Simulation summary

PON (I212121)
functional: diffusion Monte Carlo on cohesion (with LDA's fixed nodes)
E_coh (DMC): 4.91 eV per atom